{"compound": "Ca2Al2O5", "space_group": "Ima2", "system": "Cl on O's site, site 8c at 0.14 0.06 0.48, in the growth that favours it most", "method": "r²SCAN with HSE06 band edges", "charge-state +1 formation energy (EF at the VB maximum) [eV]": -0.31}